First-principles data

formula	space group	theory	result
WMo2C3	Cm	PET-MAD-S 1.6 (machine-learned potential)	cell volume V 125.3 Å³; number of formula units Z 2; volume per atom 10.44 Å³
Rh2GeSb	Pmc21	r²SCAN	cell volume V 136.2 Å³; number of formula units Z 2
beta-mercury sulfide	F-43m	HSE06+D3	cell volume V (8 atoms) 199.4 Å³; volume per atom 24.93 Å³
HfTiN2	P4/mmm	GGA-PBE	cell volume V 43.17 Å³; number of formula units Z 1
LaThC	R3m	r2SCAN+rVV10	cell volume V (hexagonal axes, Z = 3) 237.6 Å³
Sb2O5 (antimony pentoxide)	C2/c	r²SCAN	cell volume V 322.8 Å³; number of formula units Z 4; volume per atom 11.53 Å³
Sr2CoPdO5	Cmc21	r2SCAN+U	cell volume V 466.9 Å³; number of formula units Z 4; volume per atom 12.97 Å³
BiTeCl (bismuth tellurochloride)	P-3m1	r2SCAN+rVV10	cell volume V (Z = 2) 198.7 Å³
Cr4GaC2As	P-6m2	r²SCAN	cell volume V (8 atoms) 95.60 Å³
Ba2N (dibarium nitride)	P4/nmm	vdW-DF2	cell volume V (6 atoms) 279.4 Å³
Rh-Ir-Pt compound RhIrPt	P4mm	r²SCAN	cell volume V (12 atoms) 172.8 Å³
Pb2Rh	I4/mcm	PET-MAD-S 1.6 (machine-learned potential)	cell volume V 268.1 Å³; number of formula units Z 4
SrAl2HfO6 (strontium aluminum hafnium oxide)	R32	GGA-PBE	cell volume V (hexagonal axes, Z = 3) 316.2 Å³
Pd4Ge (palladium germanide)	Cmmm	r²SCAN	cell volume V 158.0 Å³; number of formula units Z 2; volume per atom 15.80 Å³
Nb2Sn2S6TeSe	P3m1	rVV10	cell volume V 280.6 Å³; number of formula units Z 1
MgAlGaSnAs4	I-4	B1WC	cell volume V 393.9 Å³; number of atoms in the cell 16; volume per atom 24.62 Å³